r²SCAN gives WAlSi [I4mm, no. 107] an absorption of a small sphere in water (400 to 700 nm) of 8.1 μm²/μm³ and an absorption of a small sphere in water (700 to 1350 nm) of 6.1 μm²/μm³.
r²SCAN predicts that Fe3Ni2Pd [Cmmm, no. 65] has an absorption of a small sphere in water (400 to 700 nm) of 13 μm²/μm³ and an absorption of a small sphere in water (700 to 1350 nm) of 5.5 μm²/μm³.
r²SCAN gives CaZn4Si3 [P4/mmm, no. 123] an absorption of a small sphere in water (400 to 700 nm) of 8.3 μm²/μm³ and an absorption of a small sphere in water (700 to 1350 nm) of 3.8 μm²/μm³.
r²SCAN gives Ir3Zn2 [R-3m, no. 166] an absorption of a small sphere in water (400 to 700 nm) of 12 μm²/μm³ and an absorption of a small sphere in water (700 to 1350 nm) of 2.9 μm²/μm³.
r²SCAN predicts that Pd4CuGa [Cmmm, no. 65] has an absorption of a small sphere in water (400 to 700 nm) of 21 μm²/μm³ and an absorption of a small sphere in water (700 to 1350 nm) of 4.7 μm²/μm³.
r²SCAN gives Sr2CaCu2 [P4/mbm, no. 127] an absorption of a small sphere in water (400 to 700 nm) of 39 μm²/μm³ and an absorption of a small sphere in water (700 to 1350 nm) of 5.4 μm²/μm³.
r2SCAN+rVV10 gives Ba3MgGa [Cmcm, no. 63] an absorption of a small sphere in water (400 to 700 nm) of 33 μm²/μm³ and an absorption of a small sphere in water (700 to 1350 nm) of 7.2 μm²/μm³.
r²SCAN predicts that Mg14NiSn [P-6m2, no. 187] has an absorption of a small sphere in water (400 to 700 nm) of 6.7 μm²/μm³ and an absorption of a small sphere in water (700 to 1350 nm) of 2.1 μm²/μm³.
r²SCAN predicts that BaCuTe2S4 [I-42m, no. 121] has an absorption of a small sphere in water (400 to 700 nm) of 20 μm²/μm³ and an absorption of a small sphere in water (700 to 1350 nm) of 6.8 μm²/μm³.
r²SCAN gives BaCuMg2S4 [Cmcm, no. 63] an absorption of a small sphere in water (400 to 700 nm) of 3.7 μm²/μm³ and an absorption of a small sphere in water (700 to 1350 nm) of 13 μm²/μm³.
r²SCAN gives Ac2TlIn [Fm-3m, no. 225] an absorption of a small sphere in water (400 to 700 nm) of 20 μm²/μm³ and an absorption of a small sphere in water (700 to 1350 nm) of 3.5 μm²/μm³.
r²SCAN predicts that Cu2AuGe4 [C2/m, no. 12] has an absorption of a small sphere in water (400 to 700 nm) of 9.5 μm²/μm³ and an absorption of a small sphere in water (700 to 1350 nm) of 2.6 μm²/μm³.
r²SCAN gives primitive tetragonal YRh4B4 an absorption of a small sphere in water (400 to 700 nm) of 14 μm²/μm³ and an absorption of a small sphere in water (700 to 1350 nm) of 5.2 μm²/μm³.
r²SCAN gives La3NiRh2InSn2 [Amm2, no. 38] an absorption of a small sphere in water (400 to 700 nm) of 14 μm²/μm³ and an absorption of a small sphere in water (700 to 1350 nm) of 4.5 μm²/μm³.
r²SCAN gives BaIn2GaGe [Imm2, no. 44] an absorption of a small sphere in water (400 to 700 nm) of 12 μm²/μm³ and an absorption of a small sphere in water (700 to 1350 nm) of 3.9 μm²/μm³.
r²SCAN gives MgPd5In2 [I4/mmm, no. 139] an absorption of a small sphere in water (400 to 700 nm) of 27 μm²/μm³ and an absorption of a small sphere in water (700 to 1350 nm) of 4.7 μm²/μm³.
r²SCAN gives Sr2Pt3ZnSi4 [P-4m2, no. 115] an absorption of a small sphere in water (400 to 700 nm) of 27 μm²/μm³ and an absorption of a small sphere in water (700 to 1350 nm) of 6.0 μm²/μm³.
r²SCAN gives YPd2Zn5 [Immm] an absorption of a small sphere in water (400 to 700 nm) of 24 μm²/μm³ and an absorption of a small sphere in water (700 to 1350 nm) of 2.6 μm²/μm³.
r²SCAN gives MnP-type ZrTe [Pnma, no. 62] an absorption of a small sphere in water (400 to 700 nm) of 14 μm²/μm³ and an absorption of a small sphere in water (700 to 1350 nm) of 5.8 μm²/μm³.
r²SCAN predicts that spinel Yb2FeS4 has an absorption of a small sphere in water (400 to 700 nm) of 9.1 μm²/μm³ and an absorption of a small sphere in water (700 to 1350 nm) of 4.9 μm²/μm³.
r²SCAN predicts that ZrNb3 [Cmcm] has an absorption of a small sphere in water (400 to 700 nm) of 15 μm²/μm³ and an absorption of a small sphere in water (700 to 1350 nm) of 3.2 μm²/μm³.
r²SCAN gives Sr2ZnSbO6 [I4/m, no. 87] an absorption of a small sphere in water (400 to 700 nm) of 3.6 μm²/μm³ and an absorption of a small sphere in water (700 to 1350 nm) of 27 μm²/μm³.
r²SCAN predicts that Sr3Ga4Sn2 [C2/m, no. 12] has an absorption of a small sphere in water (400 to 700 nm) of 12 μm²/μm³ and an absorption of a small sphere in water (700 to 1350 nm) of 5.8 μm²/μm³.
r²SCAN gives Mg3TiPt4 [Pmma] an absorption of a small sphere in water (400 to 700 nm) of 14 μm²/μm³ and an absorption of a small sphere in water (700 to 1350 nm) of 4.7 μm²/μm³.
r²SCAN predicts that TiV2W [Fm-3m, no. 225] has an absorption of a small sphere in water (400 to 700 nm) of 11 μm²/μm³ and an absorption of a small sphere in water (700 to 1350 nm) of 5.6 μm²/μm³.
r²SCAN predicts that Mg2Ir5BeB2 [P4/mbm, no. 127] has an absorption of a small sphere in water (400 to 700 nm) of 19 μm²/μm³ and an absorption of a small sphere in water (700 to 1350 nm) of 6.9 μm²/μm³.
r²SCAN predicts that Sc4AuIn3 [P4/mmm] has an absorption of a small sphere in water (400 to 700 nm) of 17 μm²/μm³ and an absorption of a small sphere in water (700 to 1350 nm) of 7.0 μm²/μm³.
r²SCAN predicts that Ba3Ir2Ga3 [Cmcm, no. 63] has an absorption of a small sphere in water (400 to 700 nm) of 20 μm²/μm³ and an absorption of a small sphere in water (700 to 1350 nm) of 6.6 μm²/μm³.
r²SCAN gives Fe5Co2 [R-3m, no. 166] an absorption of a small sphere in water (400 to 700 nm) of 14 μm²/μm³ and an absorption of a small sphere in water (700 to 1350 nm) of 5.6 μm²/μm³.
r2SCAN+rVV10 gives Ba4BiOTe [Cmcm, no. 63] an absorption of a small sphere in water (400 to 700 nm) of 10 μm²/μm³ and an absorption of a small sphere in water (700 to 1350 nm) of 7.3 μm²/μm³.
r²SCAN predicts that Mg8RuSn2 [Immm, no. 71] has an absorption of a small sphere in water (400 to 700 nm) of 9.3 μm²/μm³ and an absorption of a small sphere in water (700 to 1350 nm) of 4.4 μm²/μm³.
r²SCAN gives Mg6ZnGa2 [C2/m, no. 12] an absorption of a small sphere in water (400 to 700 nm) of 5.8 μm²/μm³ and an absorption of a small sphere in water (700 to 1350 nm) of 1.7 μm²/μm³.